compound; space group; method; theoretical height of the onset of absorption above the band gap [eV]; birefringence at 589 nm; refractive index at 589 nm
SiSe (silicon monoselenide); Cmc21, no. 36; an independent-particle absorption spectrum (r²SCAN, shifted to HSE06's gap); 0.14; 0.635; 2.75